Calculated properties

With PBE+D3(BJ), we obtain for WS<sub>2</sub> (space group #194) a cell volume (Z = 2) of 104.5 Å³.